monoclinic K$_{2}$U$_{2}$O$_{7}$ (space group #14) was studied in r²SCAN, where its elastic constant C$_{11}$ equals 76.5 GPa, its elastic constant C$_{12}$ equals 40.0 GPa, its elastic constant C$_{13}$ equals 31.1 GPa, its elastic constant C$_{22}$ equals 138 GPa, its elastic constant C$_{23}$ equals 61.2 GPa and its elastic constant C$_{33}$ equals 181 GPa.
Within r²SCAN, orthorhombic Sr$_{2}$GeO$_{4}$ (space group #62) is found to have an average atomic basin volume of strontium from Bader analysis of 16.9 Å3, an average atomic basin volume of germanium from Bader analysis of 7.7 Å3 and an average atomic basin volume of oxygen from Bader analysis of 15.7 Å3.
Within r²SCAN, tetragonal Al$_{4}$CON$_{2}$ (space group #121) is found to have an electron mass m* in the basal (ab) plane of 0.44 m_e and an electron effective mass along c of 0.37 m_e.
rhombohedral La$_{6}$CoPdPt$_{2}$ (space group #146) was studied in r²SCAN, where its σ$_{abs}$/V for a small spherical nanoparticle in water at λ = 400–700 nm equals 21 μm²/μm³ and its σ$_{abs}$/V for a small spherical nanoparticle in water at λ = 700–1350 nm equals 5.8 μm²/μm³.
tetragonal SrPt$_{2}$Ga$_{2}$ (space group #139) was studied in r²SCAN, where its bare plasma frequency ω$_{pl}$ equals 4.01 eV, its r.m.s. Fermi speed equals 5.75 ×10⁵ m/s, its interconnect figure of merit ρλ equals 19.9 ×10⁻¹⁶ Ω m², its min. plasma freq. equals 3.45 eV, its maximum plasma frequency equals 4.94 eV and its best-axis ρλ equals 16.1 ×10⁻¹⁶ Ω m².
monoclinic CuMg$_{3}$Ni$_{2}$O$_{6}$ (space group #8) was studied in r²SCAN+U, where its mass density equals 5.21 g cm⁻³ and its formation energy ΔE$_{cp}$ relative to the most competing phases equals 47 meV atom⁻¹.
Within r²SCAN, vysotskite (PdS) (space group #84) is found to have a density of states effective mass for electrons of 0.42 m_e, an effective density of states in the conduction band at 300 K of 6.7e+18 cm⁻³, a spacing of the two lowest CBs of 2.21 eV, a hole effective mass of 1.6 m_e, a density of states effective mass of holes of 3.6 m_e and a N$_{V}$ (300 K) of 1.7e+20 cm⁻³.
Within DFT-LDA, rhombohedral B$_{2}$AsSb (space group #160) is found to have a volume of 15 Å³ per atom.
cubic GdMgNi$_{4}$ (space group #216) was studied in r²SCAN+DMFT at 600 K with a fixed double counting, paramagnetic, where its calculated paramagnetic-phase band gap from dynamical mean-field theory equals 0.0 eV, its DMFT mass renormalization equals 1.44, its DMFT-calculated electronic heat capacity coefficient per f.u. equals 12.5 mJ/(mol K²), its largest DMFT instantaneous local moment m$_{inst}$ along the spin quantisation axis equals 0.97 Bohr magnetons and its largest long-time local moment (z component, paramagnetic DMFT) equals 0.09 Bohr magnetons.
monoclinic In$_{2}$S$_{5}$ (space group #9) was studied in r²SCAN (remark: signs depend on the cell's orientation), where its second-harmonic generation coefficient d11 equals -13.5 pm/V, its second-harmonic generation coefficient d32 equals -8.12 pm/V, its second-harmonic generation coefficient d33 equals 7.46 pm/V, its second-harmonic generation coefficient d12 equals -7.42 pm/V, its second-harmonic generation coefficient d13 equals 2.98 pm/V and its second-harmonic generation coefficient d31 equals -2.34 pm/V.
Within r²SCAN with the RPA's correction, a neutral Pd vacancy in D022 TaPd3 (space group I4/mmm) is found to have a V_Pd formation energy (RPA-corrected) of 2.28 eV.
Within HSE, the rhombohedral MnSnF$_{6}$ (0001) surface (space group #148) (top layer a half layer of Mn, then 3 F, from the bulk band edges) is found to have an E$_{vac}$ − E$_{VBM}$ of 9.1 eV.
Within r²SCAN+U, the (10-11) surface of 9R-BaMnO3 (space group R-3m) (ending in half a plane of BaO over Ba) is found to have an E$_{surf}$ of 0.9 J/m2.
Within rVV10, triclinic TiZrSSe$_{3}$ (space group #1) is found to have a highest Γ-point phonon frequency of the simulation cell of 303.9 1/cm.
Within GGA-PBEsol, RbClF (space group I4/mmm) is found to have a volume of 24 Å³ per atom.
hexagonal Cu$_{5}$Al (space group #189) was studied in r²SCAN, where its CIELAB lightness equals 90, its a* (CIELAB colour) equals 1, its CIELAB yellow-blue coordinate b* equals 14 and its colour coordinate C* (CIELAB) equals 14.
Within r²SCAN+rVV10, harmonic, cubic Mg$_{3}$HgTe$_{4}$ (space group #215) is found to have a r2SCAN frequency of the lowest optical mode at Γ (negative values denote imaginary frequencies) of 31 1/cm, a maximum Γ-point phonon frequency ω$_{max}$ (r²SCAN, no non-analytic term correction) of 271 1/cm, an ω$_{min}$ at cell-doubling q-points (r2SCAN, negative if imaginary) of 24 1/cm, a most negative vibrational frequency with the r2SCAN meta-GGA (0 if all frequencies are real) of 0 1/cm, a phonon cutoff frequency from r2SCAN of 285 1/cm and a centre of gravity of the r²SCAN vibrational density of states of 141 1/cm.
Cd2Mg2S3Se (space group Pmm2) was studied in LMBJ, where its electron effective mass m* equals 0.28 m_e.
Within r²SCAN+rVV10, orthorhombic LiSiB$_{6}$ (space group #64) is found to have a bulk modulus K of 170 GPa.
Within r²SCAN+U, monoclinic Ni$_{2}$Pt$_{3}$O$_{8}$ (space group #12) is found to have a Ni–O nearest-neighbor distance of 1.95 Å and a Pt–O nearest-neighbor distance of 1.99 Å.
Within r²SCAN, RaY2PdO5 (space group P4/mbm) is found to have a volume of 14 Å³ per atom.
Within r²SCAN, orthorhombic CaMgGa$_{2}$ (space group #62) is found to have a σ$_{abs}$/V for a small spherical nanoparticle in water at λ = 400–700 nm of 17 μm²/μm³ and a σ$_{abs}$/V for a small spherical nanoparticle in water at λ = 700–1350 nm of 6.6 μm²/μm³.
cubic Zr$_{7}$ReN$_{8}$ (space group #225) was studied in GGA-PBEsol, where its formation energy per atom equals -1.6 eV atom⁻¹.
the tetragonal Hf$_{2}$CuSb$_{3}$ (001) surface (space group #115) (top layer Sb, then Hf) was studied in r²SCAN, where its outward relaxation of surface Sb atoms relative to the slab center equals -0.08 Å.